First-principles data

With r²SCAN+U, we obtain for Ba2Eu3Cu2Mn2O12 [I4/mmm] (remark: metallic, and in good metals electrons carry most of the heat) a bulk/shear modulus ratio of 1.80, a longitudinal sound velocity of 5.73 km s⁻¹, a transverse wave speed cT of 3.23 km s⁻¹, a Debye sound velocity vD of 3.60 km s⁻¹, a Debye characteristic temperature of 460 K and a theoretical minimum κL of 1.3 W/(m·K).
With DFT (r2SCAN), we obtain for CaAgGa2 [Pnma] (remark: metallic, and in good metals electrons carry most of the heat) a bulk/shear modulus ratio of 1.70, a longitudinal sound velocity of 4.42 km s⁻¹, a transverse wave speed cT of 2.54 km s⁻¹, a Debye sound velocity vD of 2.82 km s⁻¹, a Debye characteristic temperature of 310 K and a theoretical minimum κL of 0.72 W/(m·K).
With DFT (r2SCAN), we obtain for pirquitasite (Ag2ZnSnS4) [I-4] a bulk/shear modulus ratio of 3.62, a longitudinal sound velocity of 4.20 km s⁻¹, a transverse wave speed cT of 1.89 km s⁻¹, a Debye sound velocity vD of 2.13 km s⁻¹, a Debye characteristic temperature of 223 K and a theoretical minimum κL of 0.55 W/(m·K).
Calculations on YMgZn [Pnma] with DFT (r2SCAN) (remark: metallic, and in good metals electrons carry most of the heat) yield a bulk/shear modulus ratio of 1.82, a longitudinal sound velocity of 4.73 km s⁻¹, a transverse wave speed cT of 2.67 km s⁻¹, a Debye sound velocity vD of 2.97 km s⁻¹, a Debye characteristic temperature of 314 K and a theoretical minimum κL of 0.71 W/(m·K).
Calculations on MgZr2In3 [Cmmm] with DFT (r2SCAN) (remark: metallic, and in good metals electrons carry most of the heat) yield a bulk/shear modulus ratio of 1.62, a longitudinal sound velocity of 4.75 km s⁻¹, a transverse wave speed cT of 2.76 km s⁻¹, a Debye sound velocity vD of 3.07 km s⁻¹, a Debye characteristic temperature of 327 K and a theoretical minimum κL of 0.73 W/(m·K).
Calculations on Sr2AgAuSb2 [P-6m2] with r²SCAN+rVV10 (remark: metallic, and in good metals electrons carry most of the heat) yield a bulk/shear modulus ratio of 1.65, a longitudinal sound velocity of 3.66 km s⁻¹, a transverse wave speed cT of 2.12 km s⁻¹, a Debye sound velocity vD of 2.35 km s⁻¹, a Debye characteristic temperature of 231 K and a theoretical minimum κL of 0.48 W/(m·K).
Calculations on NaBiF6 [R-3] with DFT (r2SCAN) yield a bulk/shear modulus ratio of 1.22, a longitudinal sound velocity of 2.27 km s⁻¹, a transverse wave speed cT of 1.42 km s⁻¹, a Debye sound velocity vD of 1.56 km s⁻¹, a Debye characteristic temperature of 186 K and a theoretical minimum κL of 0.45 W/(m·K).
With DFT (r2SCAN), we obtain for Ti6SiBi2 [P-62m] (remark: metallic, and in good metals electrons carry most of the heat) a bulk/shear modulus ratio of 2.01, a longitudinal sound velocity of 4.96 km s⁻¹, a transverse wave speed cT of 2.71 km s⁻¹, a Debye sound velocity vD of 3.03 km s⁻¹, a Debye characteristic temperature of 340 K and a theoretical minimum κL of 0.82 W/(m·K).
Calculations on PtGe2 [Cmce] with DFT (r2SCAN) (remark: metallic, and in good metals electrons carry most of the heat) yield a bulk/shear modulus ratio of 4.94, a longitudinal sound velocity of 3.98 km s⁻¹, a transverse wave speed cT of 1.59 km s⁻¹, a Debye sound velocity vD of 1.80 km s⁻¹, a Debye characteristic temperature of 207 K and a theoretical minimum κL of 0.59 W/(m·K).
With DFT (r2SCAN), we obtain for Pd8Si2As [C2/m] (remark: metallic, and in good metals electrons carry most of the heat) a bulk/shear modulus ratio of 4.14, a longitudinal sound velocity of 4.72 km s⁻¹, a transverse wave speed cT of 2.02 km s⁻¹, a Debye sound velocity vD of 2.28 km s⁻¹, a Debye characteristic temperature of 277 K and a theoretical minimum κL of 0.81 W/(m·K).
Calculations on Sc8C5 [C2/m] with DFT (r2SCAN) (remark: metallic, and in good metals electrons carry most of the heat) yield a bulk/shear modulus ratio of 2.09, a longitudinal sound velocity of 7.09 km s⁻¹, a transverse wave speed cT of 3.83 km s⁻¹, a Debye sound velocity vD of 4.28 km s⁻¹, a Debye characteristic temperature of 503 K and a theoretical minimum κL of 1.3 W/(m·K).
With DFT (r2SCAN), we obtain for CuAl3Se5 [P1] a bulk/shear modulus ratio of 1.66, a longitudinal sound velocity of 4.40 km s⁻¹, a transverse wave speed cT of 2.55 km s⁻¹, a Debye sound velocity vD of 2.83 km s⁻¹, a Debye characteristic temperature of 294 K and a theoretical minimum κL of 0.65 W/(m·K).
Calculations on Ca2TiVO6 [C2/m] with r²SCAN+U yield a bulk/shear modulus ratio of 2.04, a longitudinal sound velocity of 8.72 km s⁻¹, a transverse wave speed cT of 4.75 km s⁻¹, a Debye sound velocity vD of 5.29 km s⁻¹, a Debye characteristic temperature of 708 K and a theoretical minimum κL of 2.0 W/(m·K).
Calculations on NbNi3Pd2 [Cmmm] with DFT (r2SCAN) (remark: metallic, and in good metals electrons carry most of the heat) yield a bulk/shear modulus ratio of 2.52, a longitudinal sound velocity of 5.60 km s⁻¹, a transverse wave speed cT of 2.85 km s⁻¹, a Debye sound velocity vD of 3.20 km s⁻¹, a Debye characteristic temperature of 404 K and a theoretical minimum κL of 1.1 W/(m·K).
With DFT (r2SCAN), we obtain for Mg2GaGe [P21/m] (remark: metallic, and in good metals electrons carry most of the heat) a bulk/shear modulus ratio of 1.73, a longitudinal sound velocity of 5.08 km s⁻¹, a transverse wave speed cT of 2.90 km s⁻¹, a Debye sound velocity vD of 3.22 km s⁻¹, a Debye characteristic temperature of 355 K and a theoretical minimum κL of 0.83 W/(m·K).
Calculations on MgVSi2O6 [C2/c] with r²SCAN+U yield a bulk/shear modulus ratio of 1.94, a longitudinal sound velocity of 7.84 km s⁻¹, a transverse wave speed cT of 4.33 km s⁻¹, a Debye sound velocity vD of 4.83 km s⁻¹, a Debye characteristic temperature of 645 K and a theoretical minimum κL of 1.8 W/(m·K).